DFT results

| Crystal | Symmetry | Functional | Result |
|---|---|---|---|
| B$_{5}$Bi$_{3}$O$_{12}$ | Pnma, No. 62 | r2SCAN+rVV10 | monolayer IP 8.26 eV; E$_{vac}$ − E$_{CBM}$ (monolayer) 4.12 eV; vertical distance between the top and bottom atoms of a layer 9.93 angstrom; interlayer spacing in the crystal 9.22 angstrom; shortest interlayer contact distance d$_{min}$ 2.75 angstrom |
| AlGeTe$_{3}$ | P$\bar{3}$1m, No. 162 | r2SCAN+rVV10 | monolayer IP 5.55 eV; E$_{vac}$ − E$_{CBM}$ (monolayer) 3.94 eV; vertical distance between the top and bottom atoms of a layer 3.53 angstrom; lattice strain on going from bulk to free-standing monolayer 0.0 %; interlayer spacing in the crystal 7.17 angstrom; shortest interlayer contact distance d$_{min}$ 4.10 angstrom |